Simulation summary

HSE12s gives ordered Sn0.25Si0.75 (space group R-3m, No. 166) (biaxially strained by -3% in the (0001) plane) a mean atomic volume of 22.3 A^3/atom.
r2SCAN+rVV10 predicts that BaBr6NaSc (space group P-31c, No. 163) has a mean atomic volume of 33.7 A^3/atom.